At the r²SCAN level, ZnBeS2 (Cm) shows a cell volume (Z = 4) of 271.2 Å³. According to MACE-MPA-0 (machine-learned potential), Ag1 Co1 Nb1 (P6₃/mmc) has a cell volume of 91.53 Å³, a number of formula units Z of 2 and a volume per atom of 15.26 Å³. According to PET-OMat-S (machine-learned potential), Ba2 Cu1 Mo1 Se6 (I4/m) has a cell volume (Z = 2) of 533.4 Å³ and a volume per atom of 26.67 Å³. According to GGA-PBEsol, C1 Si1 Sn1 Ta1 (Pmm2) has a cell volume (Z = 1) of 66.14 Å³. At the GGA-PBEsol level, Ag2 Mg1 Se4 Sn1 (C2/m) shows a cell volume (16 atoms) of 342.7 Å³. According to r²SCAN, As1 Li2 P1 Sr2 (P6̄m2) has a cell volume (6 atoms) of 137.9 Å³ and a volume per atom of 22.98 Å³. According to r²SCAN+D4, I-Cu2WS4 (I-42m) has a cell volume (Z = 2) of 297.1 Å³. At the GGA-PBE level, PtNiSi2 (Pmn21) shows a cell volume of 111.1 Å³ and a number of formula units Z of 2. At the GGA-PBEsol level, L12 Ag₃In shows a cell volume of 70.95 Å³ and a number of formula units Z of 1. According to r²SCAN, spinel MgRh₂O₄ has a cell volume (56 atoms) of 625.3 Å³. At the r²SCAN level, Sc1 Te4 Y2 (C2/m) shows a cell volume (Z = 2) of 452.1 Å³ and a volume per atom of 32.29 Å³. At the DFT-LDA level, Cu2HgPbSSe3 (Cm) shows a cell volume (Z = 2) of 373.2 Å³. At the r²SCAN+U level, K₂Fe(TeO₄)₂·2H₂O (P1̄) shows a cell volume of 259.4 Å³, a number of formula units Z of 1 and a volume per atom of 13.65 Å³. At the CHGNet 0.3.0 (machine-learned potential) level, Mo1 Si8 Ti3 (C222) shows a cell volume of 335.9 Å³ and a number of formula units Z of 2. At the r²SCAN level, titanium tetrafluoride (Fdd2) shows a cell volume of 505.7 Å³ and a number of atoms in the cell of 40. According to r²SCAN+rVV10, CoAl3 (P4/mmm) has a cell volume of 54.82 Å³ and a number of formula units Z of 1. According to r²SCAN, Ge4 Ni1 Pd2 (R3̄m) has a cell volume (hexagonal axes, Z = 3) of 344.3 Å³. According to HSE, Ga1 O6 Y3 (Cmc2₁) has a cell volume of 528.4 Å³ and a number of formula units Z of 4. According to PET-OMat-S (machine-learned potential), Al3 Ga3 In2 N8 (P3m1) has a cell volume of 197.5 Å³ and a number of formula units Z of 1. At the r²SCAN+rVV10 level, zirconium nitride fluoride (P2₁/c) shows a cell volume of 150.7 Å³, a number of formula units Z of 4 and a volume per atom of 12.56 Å³. According to PET-OMAD-S+D3(BJ) (machine-learned potential), arsenic pentachloride (C2/m) has a cell volume of 892.4 Å³ and a number of atoms in the cell of 36. At the PET-OMAD-S (machine-learned potential) level, C1 Ge1 Sn2 (Pmm2) shows a cell volume (4 atoms) of 86.86 Å³. According to r²SCAN+U, Cr1 F6 Mo1 (R3̄) has a cell volume (hexagonal axes, 24 atoms) of 308.6 Å³. According to r²SCAN, MgIn4Sn4 (I4/mmm) has a cell volume (18 atoms) of 470.9 Å³. According to MEAM (force field), PtCu6 (C2/m) has a cell volume of 173.0 Å³ and a number of formula units Z of 2. At the PBE+D3 level, strontium indate (Pnma) shows a cell volume of 376.9 Å³ and a number of formula units Z of 4. At the GFN1-xTB (tight binding) level, WZrSSe3 (P3m1) (remark: doubtful: it relaxed to a cell whose proportions differ from the given one's by over 8%) shows a cell volume (Z = 1) of 124.6 Å³. According to r²SCAN+rVV10, Hg1 Pd2 Rb2 (R3̄m) has a cell volume (hexagonal axes, 15 atoms) of 581.2 Å³. According to GGA-PBEsol, B2 Co1 Ta2 (Immm) has a cell volume of 108.3 Å³, a number of atoms in the cell of 10 and a volume per atom of 10.83 Å³. According to r²SCAN+rVV10, Ba1 Cu3 K2 Sb3 (R3̄c) has a cell volume (hexagonal axes, Z = 6) of 1544 Å³. According to SevenNet-l3i5 (machine-learned potential), B2 nickel titanium (Pm3̄m) has a cell volume of 27.08 Å³ and a number of atoms in the cell of 2. According to r²SCAN, N4 Sc3 Ta2 (P3̄m1) has a cell volume of 107.2 Å³, a number of atoms in the cell of 9 and a volume per atom of 11.91 Å³.